{"compound": "TiOCl (titanium(III) oxychloride)", "space_group": "Pmmn", "method": "r2SCAN+U+rVV10", "computed lowest direct bandgap [eV]": 1.46, "experiment": "band gap 1.8 eV"}
{"compound": "sodium lithium neptunium bromide (NaLi2NpBr6)", "space_group": "R3", "method": "r2SCAN+U", "computed lowest direct bandgap [eV]": 2.81, "computed band gap in the presence of spin-orbit coupling [eV]": 2.69}
{"compound": "PbSnWO6", "space_group": "P-31c", "method": "HSE06", "computed lowest direct bandgap [eV]": 2.48, "computed band gap in the presence of spin-orbit coupling [eV]": 2.44, "computed lowest direct energy gap with spin–orbit effects [eV]": 2.44}
{"compound": "Zn2As2O7 (zinc pyroarsenate)", "space_group": "P-3", "method": "HSE06", "computed lowest direct bandgap [eV]": 2.71, "computed band gap in the presence of spin-orbit coupling [eV]": 2.48}